Task: estimate the GGA-PBE result for Sc2HfCuP3 (P-6m2).
Answer: unit cell volume 118.9 Å³, number of formula units Z 1 and volume per atom 16.98 Å³